Computed values

compound & space group & case & method & remark & result & lab value \\
\hline
Hf-Zr-Cu compound HfZr4Cu & P4/mmm & - & DFT-r2SCAN & - & electronic density of states near the Fermi level (within about 0.2 eV) 1.119 states/eV per atom; Drude plasma energy ħω_p averaged over directions 3.846 eV; ħω_p,ab 4.173 eV; product of resistivity and electron mean free path, averaged over directions 11.83 10⁻¹⁶ Ω m²; in-plane ρλ product 9.796 10⁻¹⁶ Ω m²; out-of-plane (c-axis) ρλ product 20.22 10⁻¹⁶ Ω m² & - \\
delafossite CoPdO2 & - & +3.6% shear strain between [11-20] and [0001] & OFR2 & - & electronic density of states near the Fermi level (within about 0.2 eV) 0.166 states/eV per atom; Fermi velocity averaged over the Fermi surface 5.116 10⁵ m/s & - \\
Nb-V-Al compound Nb2V3Al & R-3m & - & DFT-PBEsol & - & electronic density of states near the Fermi level (within about 0.2 eV) 1.020 states/eV per atom; shear modulus (VRH average) 70.91 GPa; Young's modulus (Voigt–Reuss–Hill average) 188.3 GPa; C11 265.0 GPa; C12 167.3 GPa; C13 111.3 GPa & - \\
potassium scandium ruthenium oxide (K2ScRuO6) & Amm2 & - & DFT-PBEsol & doubtful: the run may have ended in a false, metastable or unconverged electronic or spin state & electronic density of states near the Fermi level (within about 0.2 eV) 0.479 states/eV per atom; spin polarization near the Fermi level 19.07 %; largest on-site spin moment 0.283 μB & - \\
Nb-Al compound NbAl & P4/nmm & - & WC & - & electronic density of states near the Fermi level (within about 0.2 eV) 0.764 states/eV per atom; Fermi velocity averaged over the Fermi surface 3.795 10⁵ m/s & - \\
rock-salt NbC & Fm-3m & +1.5% uniaxial strain along [111] & BEEF-vdW & - & electronic density of states near the Fermi level (within about 0.2 eV) 0.379 states/eV per atom; Fermi velocity averaged over the Fermi surface 7.790 10⁵ m/s; E(ε) − E(0) 3.055 meV/atom; tension-positive uniaxial stress 6.139 GPa & - \\
Ru4TaCN4 & P3m1 & on the lattice of TaMo4CN4 & PBEsol+SOC & - & electronic density of states near the Fermi level (within about 0.2 eV) 0.791 states/eV per atom & - \\
La-Ag-Ga compound LaAg2Ga2 & I4/mmm & on the lattice of LaAg2Si2 & DFT-PBEsol & - & electronic density of states near the Fermi level (within about 0.2 eV) 0.646 states/eV per atom & - \\
zirconium vanadium telluride (ZrVTe4) & P2/m & ultrathin sheet, 2 layers & TM & doubtful & electronic density of states near the Fermi level (within about 0.2 eV) 0.433 states/eV per atom; spin polarization near the Fermi level 53.01 % & - \\
Ag-Al compound Ag5Al & P4/mmm & +1.5% uniaxial strain along [100], other dimensions held & DFT-r2SCAN & - & electronic density of states near the Fermi level (within about 0.2 eV) 0.275 states/eV per atom; E(ε) − E(0) 1.805 meV/atom; tension-positive uniaxial stress 2.081 GPa & - \\
L10 FeNi & - & +1.12% shear strain between [100] and [001] & DFT-r2SCAN & - & electronic density of states near the Fermi level (within about 0.2 eV) 0.609 states/eV per atom; Fermi velocity averaged over the Fermi surface 5.270 10⁵ m/s; spin polarization near the Fermi level -56.08 %; largest on-site spin moment 2.930 μB; E(ε) − E(0) 0.475 meV/atom; τ 1.278 GPa & unstrained Fe0.5Ni0.5 (alloy, Fm-3m): ordered moment = 2.6 μB (for Fe, neutron diffraction and magnetometry) \\
sodium silver gold selenide (Na2AgAuSe2) & P-6m2 & - & DFT-PBEsol & - & electronic density of states near the Fermi level (within about 0.2 eV) 0.039 states/eV per atom; C11 92.09 GPa; C12 92.88 GPa; C13 16.44 GPa; C33 28.08 GPa; C44 9.22 GPa & - \\